[r²SCAN+SOC] MoSBr [No. 216] (remark: The undoped crystal's own electrons and holes change the coefficient by 10 μV/K or more up to 10¹⁸ per cm³ at 600 K and up to 10²⁰ at 900 K, and the second set's often at heavier doping and lower temperature too. Those values, of which some even have their sign reversed, hang on the gap, and on giving electrons and holes the same relaxation time. r2SCAN usually makes a gap too narrow. HSE06 gives these bands a gap of 1.72 eV; The holes are so heavy that they may hop rather than move in bands, which the calculation assumes): S_undoped(600 K) with DOS scattering = -869 μV/K, S_undoped(900 K) with DOS scattering = -587 μV/K
[r²SCAN+SOC] Ba2CaGa2P4 [No. 12] (remark: The undoped crystal's own electrons and holes change the coefficient by 10 μV/K or more up to 10¹⁹ per cm³ at 600 K and up to 10²⁰ at 900 K, and the second set's often at heavier doping and lower temperature too. Those values, of which some even have their sign reversed, hang on the gap, and on giving electrons and holes the same relaxation time. r2SCAN usually makes a gap too narrow. HSE06 gives these bands a gap of 0.86 eV): S_undoped(300 K) with DOS scattering = -782 μV/K, S_undoped(600 K) with DOS scattering = -409 μV/K, S_undoped(900 K) with DOS scattering = -296 μV/K
[HSE06+SOC] ordered W0.5Mo0.5Te2 [No. 35]: S_undoped(600 K) with DOS scattering = 53 μV/K, S_undoped(900 K) with DOS scattering = 118 μV/K
[r²SCAN+SOC] CaP [No. 189] (remark: The undoped crystal's own electrons and holes change the coefficient by 10 μV/K or more up to 10¹⁸ per cm³ at 600 K and up to 10¹⁹ at 900 K, and the second set's often at heavier doping and lower temperature too. Those values, of which some even have their sign reversed, hang on the gap, and on giving electrons and holes the same relaxation time. r2SCAN usually makes a gap too narrow. HSE06 gives these bands a gap of 0.97 eV): S_undoped(300 K) with DOS scattering = -64 μV/K, S_undoped(600 K) with DOS scattering = -16 μV/K, S_undoped(900 K) with DOS scattering = 32 μV/K
[r²SCAN+SOC] AgPS3 [No. 12]: S_undoped(900 K) with DOS scattering = -621 μV/K
[r²SCAN+SOC] chalcopyrite MgSiP2: S_undoped(900 K) with DOS scattering = -868 μV/K
[HSE06+SOC] BaZn2P2 [I4/mmm]: S_undoped(300 K) with DOS scattering = -326 μV/K, S_undoped(600 K) with DOS scattering = -264 μV/K, S_undoped(900 K) with DOS scattering = -239 μV/K
[HSE06+SOC] CuPt-ordered In0.5Ga0.5P: S_undoped(900 K) with DOS scattering = -804 μV/K